DFT results

DFT (r2SCAN) gives Sc2ZnGa8 (P4/mmm) a magnetic moment of 0.00 μB per formula unit. r2SCAN+rVV10 gives CaK₄I₆ (#167) a total moment μ_tot of 0.00 μB per formula unit.